AlPt₂Sc₃ (Immm) was studied in MACE-MPA-0 (machine-learned potential), where its volume of the conventional unit cell equals 230.3 Å³, its number of formula units Z equals 2 and its volume per atom equals 19.19 Å³.